DFT results

the cubic Pd3YS4(221) surface in Pm-3n was studied in r2SCAN+rVV10, where its specific surface energy equals 1.0 J m⁻².